Computed values

Compound; Space group; System; Method; Result
BaGeTeO6; P-6c2; interstitial Te, in the growth that favours it most; r²SCAN with HSE06 band edges; "formation energy with Fermi level at valence band top (charge +4) -4.23 eV; formation energy with Fermi level at valence band top (charge +3) -3.29 eV; formation energy with Fermi level at valence band top (charge +2) -1.97 eV; formation energy with Fermi level at valence band top (charge 0) 4.09 eV"
Ba2Y3Se6; C2/m; -; r²SCAN+rVV10; "nearest neighbours (Y–Se) 2.88 Å; nearest neighbours (Ba–Se) 3.22 Å"
Cu6OF11; #1; -; r²SCAN; "elastic constant (C45) 2.5 GPa; elastic constant (C46) -16.6 GPa; elastic constant (C56) -1.2 GPa"
Pb2TiSe2S2; #42; on the lattice of Cd2TiSe2S2; HISS; density of states within about 0.2 eV of the Fermi level 0.049 states/eV per atom
Sc3MnRh4; #166; -; r²SCAN; "shear modulus 69.6 GPa; Young's modulus 182 GPa; Poisson ratio 0.30; density 7.86 g/cm³; hydrostatic bulk modulus 155 GPa; universal anisotropy index 0.00"
Ba2LuIrO6; Fm-3m; -; HSE06; theoretical band gap 0.79 eV
Na3PdCr2Se6; #12; -; r²SCAN; "other spins edge below the valence band top 0.52 eV; other spins edge above the conduction band bottom 0.01 eV"
Al4SnO7; #31; point defect Al_Sn; r²SCAN with HSE06 band edges; "zero phonon line (hole capture at charge -1) 4.39 eV; relaxation energy (hole capture at charge -1) 1.11 eV; mean phonon energy (hole capture at charge -1) 62 meV; lower bound on the Huang Rhys factor (hole capture at charge -1) 18.0; classical barrier to nonradiative capture (hole capture at charge -1) 2.42 eV; emission peak if radiative (hole capture at charge -1) 3.28 eV"